Simulation summary

We ran r²SCAN on hexagonal Mn3W2Si (P6_3/mmc) and found that its unit-cell volume is 152.3 Å³ and its number of atoms in the cell is 12.
When tetragonal Ni2RuW (I-4m2) is calculated with MS-B86bl, the unit-cell volume is 100.2 Å³ and the number of atoms in the cell is 8.
We ran MACE-MPA-0 (machine-learned potential) on orthorhombic Al2GaN2As (Imm2) and found that its unit-cell volume is 167.3 Å³ and its number of formula units Z is 2.
When rhombohedral Zn4HgSe4Te (R3m) is calculated with r²SCAN, the unit-cell volume (hexagonal axes) is 751.7 Å³ and the number of formula units Z is 3.
When tetragonal Sn4Zn3AuBa2 (P-4m2) is calculated with r²SCAN, the unit-cell volume (10 atoms) is 257.5 Å³ and the volume per atom is 25.75 Å³.
We ran PET-OMAD-S (machine-learned potential) on Na2CdSiSe3S (Cm) and found that its unit-cell volume is 360.0 Å³, its number of atoms in the cell is 16 and its volume per atom is 22.50 Å³.
We ran GGA-PBEsol on triclinic NiPtCoMn (P-1) and found that its unit-cell volume is 47.50 Å³ and its number of atoms in the cell is 4.
When tetragonal V2TaN3 (P4/mmm) is calculated with GGA-PBEsol, the unit-cell volume is 64.98 Å³, the number of atoms in the cell is 6 and the volume per atom is 10.83 Å³.
We ran GGA-PBEsol on monoclinic HfAg2SSe2 (C2/m) and found that its unit-cell volume (Z = 4) is 531.5 Å³.
We ran optPBE-vdW on tetragonal AgLi2AsS4 (I-42m) and found that its unit-cell volume (16 atoms) is 342.3 Å³.
When Tl2Te (C2/c) is calculated with SCAN, the unit-cell volume is 4501 Å³, the number of formula units Z is 44 and the volume per atom is 34.10 Å³.
When orthorhombic Al3InSb4 (Fmmm) is calculated with GGA-PBEsol, the unit-cell volume is 777.0 Å³ and the number of formula units Z is 4.
When ScSI (Pmmn) is calculated with optB86b-vdW, the unit-cell volume (6 atoms) is 174.7 Å³ and the volume per atom is 29.11 Å³.
When tetragonal CuAl (P4/mmm) is calculated with GGA-PBEsol, the unit-cell volume is 26.04 Å³, the number of atoms in the cell is 2 and the volume per atom is 13.02 Å³.
We ran GGA-PBEsol on Hf4CO (P2/m) and found that its unit-cell volume (6 atoms) is 92.95 Å³.
We ran PBEsol+D3(BJ) on orthorhombic BiAuOTe (Cmme) and found that its unit-cell volume is 326.3 Å³ and its number of atoms in the cell is 16.
When hexagonal Sc2B (P-6m2) is calculated with r²SCAN, the unit-cell volume is 617.8 Å³ and the number of formula units Z is 12.
When hexagonal CrN (P-6m2) is calculated with MS2, the unit-cell volume is 15.81 Å³, the number of atoms in the cell is 2 and the volume per atom is 7.905 Å³.
We ran r²SCAN on tetragonal PbPd2Ac2 (P4/mbm) and found that its unit-cell volume (10 atoms) is 276.4 Å³.
We ran GGA-PBE on orthorhombic MoTi (Cmmm) and found that its unit-cell volume is 63.87 Å³ and its number of formula units Z is 2.
We ran r2SCAN+rVV10 on orthorhombic CdYFrS3 (Cmcm) and found that its unit-cell volume is 692.4 Å³, its number of formula units Z is 4 and its volume per atom is 28.85 Å³.
When tetragonal InMn2CuS4 (I-42m) is calculated with r2SCAN+rVV10, the unit-cell volume is 334.6 Å³, the number of formula units Z is 2 and the volume per atom is 20.91 Å³.
When Co2Ni (R-3m) is calculated with r²SCAN, the unit-cell volume (hexagonal axes) is 95.58 Å³ and the number of formula units Z is 3.
When WC-type WN is calculated with GGA-PBEsol, the unit-cell volume is 20.12 Å³ and the number of formula units Z is 1.